First-principles data

Calculations on Mn$_{4}$InGaC$_{2}$ (P-6m2) with r²SCAN yield a cell volume V of 96.88 Å³ and a number of atoms in the cell of 8.
With PBE+U, we obtain for LaCo4Ni3O12 (Im-3) a cell volume V of 393.6 Å³, a number of formula units Z of 2 and a volume per atom of 9.840 Å³.
With PBE, we obtain for YIn$_{2}$Ga$_{9}$N$_{12}$ (P1) a cell volume V (24 atoms) of 310.6 Å³.
Calculations on Mn3Fe3Ge2P (P-62m) with r²SCAN yield a cell volume V (Z = 1) of 111.6 Å³ and a volume per atom of 12.40 Å³.